Computed values

r2SCAN predicts that an isolated Ir impurity in Co3B in Pnma (remark: it replaces Co; with a chemical potential of 0.0 eV for the replaced atom) has an enthalpy of dissolution of the solute from its elemental form of 0.00 eV. r2SCAN+rVV10 predicts that BiGaSe3 in P21/m (remark: has imaginary modes; without LO-TO splitting) has a top zone-centre optical mode of 315 cm^-1. r2SCAN+U predicts that KUPuBr6 in P-31c has a net magnetization of 0.29 T. SCAN+rVV10 predicts that Mg2HfGa in P4/mmm has a calculated electronic band gap of 0.00 eV. r2SCAN predicts that Sr5Pt2Zn5 in C2/m has a partial DOS of Sr 4d states at EF per eV and Sr atom of 0.70, a partial DOS of Pt 5d states at EF per eV and Pt atom of 0.16 and a partial DOS of Zn 3d states at EF per eV and Zn atom of 0.006. r2SCAN+rVV10 predicts that Ca8NiCu2 in C2/m has a Ni-site Vzz of -1.10 ×10²¹ V/m², a η of the EFG at Ni of 0.17, a magnitude of the Ni quadrupole coupling constant of 4.31 MHz, a highest ν_NQR(Ni) of 2.17 MHz, a Cu-site Vzz of 2.27 ×10²¹ V/m² and a η of the EFG at Cu of 1. r2SCAN gives YPt2Si in Pnma an ε′(633 nm) of 6.2 and an ε2 at 633 nm of 20. r2SCAN predicts that V6Zn2C in P-62m has a density of states at the Fermi level of 0.81 per eV per atom. r2SCAN gives a (110) slab of MnFeAl2 in I4/mmm a surface formation energy of 1.91 J m⁻². r2SCAN predicts that RbPu4O12 in C2/m has an electron band mass of 2.40 mₑ. r2SCAN + SOC gives hole carriers in YTa3O9 in P21/m a Seebeck coefficient α for a doping density of 1e+18/cm³ at 600 K of 810 μV K⁻¹, a Seebeck coefficient α for a doping density of 1e+19/cm³ at 600 K of 612 μV K⁻¹, a Seebeck coefficient α for a doping density of 1e+20/cm³ at 600 K of 414 μV K⁻¹ and a Seebeck coefficient α for a doping density of 1e+21/cm³ at 600 K of 217 μV K⁻¹. r2SCAN+rVV10 gives ThHBr2 in R3m a convex hull distance ΔE_hull of 67 meV atom⁻¹, an E_coh of 4.30 eV atom⁻¹, a crystallographic density Dx of 6.71 g/cm³ and a ΔEf with SOC of -1.376 eV atom⁻¹. r2SCAN+rVV10 gives SrSb2Te4 in Cmcm an electron mass parallel to the a-axis of 0.11 mₑ, an electron effective mass along the b axis of 0.20 mₑ and a c-axis electron effective mass of 0.32 mₑ. r2SCAN gives Sr2Ag3InSn4 in P-4m2 an average volume of strontium atoms by Bader partitioning of 21.0 Å3, an average volume of silver atoms by Bader partitioning of 25.0 Å3, an average volume of indium atoms by Bader partitioning of 25.2 Å3 and an average volume of tin atoms by Bader partitioning of 29.8 Å3. MACE-MPA-0 (machine-learned potential) predicts that Cu2FeGaSe4 in I-42m has an elastic stiffness c44 of 29.40 GPa, a ν (Hill average) of 0.344, a polycrystalline longitudinal sound velocity of 4.130 km/s, a vt (polycrystal) of 2.015 km/s and a Debye temperature (elastic) of 239.9 K. r2SCAN gives BaCuCr2O8 in P-1 an electron effective mass at 5° from the a axis of 4.4 mₑ and an electron effective mass at 7° from the normal to the ac plane of 37 mₑ. In the lab, bulk InP (F-43m) shows a band gap of 1.34 eV (298 K). HSE06 gives a (100) slab of InP in P42/mnm (7.2 Å thin film) a calculated lowest direct bandgap of 1.908 eV. r2SCAN+rVV10 predicts that C3H4N9O3Rb in P-1 has a convex hull distance ΔE_hull of 449 meV atom⁻¹, an E_coh of 4.40 eV atom⁻¹ and a crystallographic density Dx of 2.19 g/cm³. r2SCAN+rVV10 predicts that SnTeS4 in P2/m has a density-of-states mass md* for holes of 3.6 mₑ, a Nv at 300 K of 1.7e+20 cm^-3 and an energy separation between the two highest valence bands of 0.89 eV. r2SCAN+rVV10 gives C14H8AgN3O3 in P-1 an elastic constant C44 of 4.7 GPa, an elastic constant C55 of 4.7 GPa, an elastic constant C66 of 9.3 GPa, an elastic constant C14 of -0.5 GPa, an elastic constant C15 of 1.1 GPa and an elastic constant C16 of -8.0 GPa. LDA gives CaCu in Cmcm a min. optical phonon freq. at Γ (imag. as negative) of 122.6 cm^-1. r2SCAN + SOC gives FrRbBr2 in R-3m a spin-orbit-induced spin splitting in the valence band of 0.00 meV, a k-linear spin-splitting coefficient of the valence band of 0.00 eV Å, a CB spin splitting of 0.00 meV and a conduction-band spin-splitting coefficient α of 0.00 eV Å. r2SCAN+rVV10 gives La2GaGe2 in Immm a volume per atom of 24.4 A^3/atom. r2SCAN predicts that K2TcO4 in C2/m has an average K Bader charge of 0.87 e, an average Tc Bader charge of 2.34 e and an average O Bader charge of -1.02 e. r2SCAN gives Sc3MgCu2 in P4/mmm a room-temperature resistivity of 39.0 μΩ·cm. PBE+D3 predicts that O'3-NaNiO2 in C2/m has an enthalpy of formation of -1.19 eV atom⁻¹. r2SCAN gives LiNi2P2 in I4/mmm a K0 of 132 GPa. HSE06 predicts that BaSrFe4O8 in P-31m has an electronic dielectric constant of 3.83, an optical index n of 1.96, a birefringence Δn of 0.111, a R (below Eg) of 0.105 and an electronic part of the polarisability (αel) of 24.2 Å³ per formula unit. r2SCAN predicts that PrRhC2 in Amm2 has an enthalpy of formation of -0.38 eV atom⁻¹. r2SCAN predicts that double perovskite LiPr2IrO6 has an elastic shear modulus of 53.9 GPa, an elastic modulus (E) of 140 GPa, a Poisson's ratio (μ) of 0.30, a crystallographic density Dx of 7.85 g/cm³, a bulk modulus of elasticity of 113 GPa and an elastic anisotropy (universal index) of 0.95. r2SCAN gives γ-CuMoO4 an average frequency weighted by the Cu partial VDOS of 201 cm^-1, an average frequency weighted by the Mo partial VDOS of 279 cm^-1 and an average frequency weighted by the O partial VDOS of 438 cm^-1. Experimentally, Hf2Ni (I4/mcm) has a band gap of 0 eV (C16, a metal, no gap). r2SCAN+DMFT at 600 K with a fixed double counting, paramagnetic predicts that Hf2Ni in I4/mcm has a calculated paramagnetic-phase band gap from dynamical mean-field theory of 0.0 eV, a DMFT mass enhancement of 1.03, a DMFT-calculated electronic heat capacity coefficient per f.u. of 4.5 mJ/(mol K²), a largest single-axis instantaneous local moment from dynamical mean-field theory of 1.01 Bohr magnetons and a largest long-lived local moment of the paramagnet along a single axis from dynamical mean-field theory of 0.03 Bohr magnetons.